{"formula": "Sr2RuNbO6", "sg": "I4/m", "case": "at 300 K", "xc": "r2SCAN", "κph ∥ a [W/mK]": 4.3, "lattice thermal conductivity along the b axis [W/mK]": 4.3, "lattice thermal conductivity along the c axis [W/mK]": 5.0}
{"formula": "MnAl2Se3S", "sg": "#1", "case": "at 600 K", "xc": "r2SCAN", "lattice thermal conductivity [W/mK]": 3.5, "kL (no isotope scattering) [W/mK]": 3.5, "κph with boundary scattering for 100 nm grains [W/mK]": 2.2, "thermal diffusivity due to phonons [mm²/s]": 2.1, "volumetric heat capacity at constant volume [MJ/(m³ K)]": 1.66, "heat-capacity-weighted anharmonic linewidth (% of frequency)": 2.4}
{"formula": "Ba2VS3F2", "sg": "#62", "case": "at 300 K", "xc": "r2SCAN", "κph ∥ a [W/mK]": 2.9, "lattice thermal conductivity along the b axis [W/mK]": 2.2, "lattice thermal conductivity along the c axis [W/mK]": 1.9}
{"formula": "NdY3S6", "sg": "#11", "case": "at 300 K", "xc": "r2SCAN", "lattice thermal conductivity [W/mK]": 3.4, "kL (no isotope scattering) [W/mK]": 3.4, "κph with boundary scattering for 100 nm grains [W/mK]": 2.4, "thermal diffusivity due to phonons [mm²/s]": 2.1, "volumetric heat capacity at constant volume [MJ/(m³ K)]": 1.61, "heat-capacity-weighted anharmonic linewidth (% of frequency)": 1.6}
{"formula": "La2Ta2O7F2", "sg": "C2/m", "case": "at 600 K", "xc": "r2SCAN", "lattice thermal conductivity [W/mK]": 3.2, "kL (no isotope scattering) [W/mK]": 3.2, "κph with boundary scattering for 100 nm grains [W/mK]": 2.7, "thermal diffusivity due to phonons [mm²/s]": 1.2, "volumetric heat capacity at constant volume [MJ/(m³ K)]": 2.72, "heat-capacity-weighted anharmonic linewidth (% of frequency)": 5.3}
{"formula": "KSrVO4", "sg": "#19", "case": "at 300 K", "xc": "r2SCAN", "lattice thermal conductivity [W/mK]": 1.5, "kL (no isotope scattering) [W/mK]": 1.5, "κph with boundary scattering for 100 nm grains [W/mK]": 1.4, "thermal diffusivity due to phonons [mm²/s]": 0.72, "volumetric heat capacity at constant volume [MJ/(m³ K)]": 2.12, "heat-capacity-weighted anharmonic linewidth (% of frequency)": 3.1}
{"formula": "ZnIn2Te2Se2", "sg": "P1", "case": "at 300 K", "xc": "r2SCAN+rVV10", "κph ∥ a [W/mK]": 3.9, "lattice thermal conductivity along the b axis [W/mK]": 4.4, "lattice thermal conductivity along the c axis [W/mK]": 4.6}
{"formula": "AlPSe4", "sg": "#23", "case": "at 600 K", "xc": "r2SCAN+rVV10", "lattice thermal conductivity [W/mK]": 1.5, "kL (no isotope scattering) [W/mK]": 1.5, "κph with boundary scattering for 100 nm grains [W/mK]": 1.3, "thermal diffusivity due to phonons [mm²/s]": 1.0, "volumetric heat capacity at constant volume [MJ/(m³ K)]": 1.44, "heat-capacity-weighted anharmonic linewidth (% of frequency)": 5.6}
{"formula": "CuAlTeSe", "sg": "#9", "case": "at 600 K", "xc": "r2SCAN", "lattice thermal conductivity [W/mK]": 3.0, "kL (no isotope scattering) [W/mK]": 3.0, "κph with boundary scattering for 100 nm grains [W/mK]": 1.7, "thermal diffusivity due to phonons [mm²/s]": 1.8, "volumetric heat capacity at constant volume [MJ/(m³ K)]": 1.67, "heat-capacity-weighted anharmonic linewidth (% of frequency)": 4.2}